At the r2SCAN+SOC level, hole carriers in Ba2SnOF6 [Cc] (remark: The holes are so heavy that they may hop rather than move in bands, which the calculation assumes) shows a highest power factor over relaxation time (300 K) of 6.4 ×10¹⁰ W/(m K² s), a highest power factor over relaxation time (600 K) of 6.2 ×10¹⁰ W/(m K² s) and a highest power factor over relaxation time (900 K) of 5.5 ×10¹⁰ W/(m K² s). At the r2SCAN+SOC level, conduction electrons in Ba2MgF6 [I4/mmm] shows a highest power factor over relaxation time (with a coefficient of at least 100 microvolt per K, 600 K) of 10 ×10¹⁰ W/(m K² s) and a highest power factor over relaxation time (with a coefficient of at least 100 microvolt per K, 900 K) of 21 ×10¹⁰ W/(m K² s). According to HSE06+SOC, hole carriers in P2TeO6F2 [P-3] has a highest power factor over relaxation time (300 K) of 6.8 ×10¹⁰ W/(m K² s), a highest power factor over relaxation time (600 K) of 15 ×10¹⁰ W/(m K² s) and a highest power factor over relaxation time (900 K) of 18 ×10¹⁰ W/(m K² s). At the HSE06+SOC level, hole carriers in GaGeO3 [P-31m] shows a highest power factor over relaxation time (300 K) of 19 ×10¹⁰ W/(m K² s), a highest power factor over relaxation time (600 K) of 50 ×10¹⁰ W/(m K² s) and a highest power factor over relaxation time (900 K) of 72 ×10¹⁰ W/(m K² s).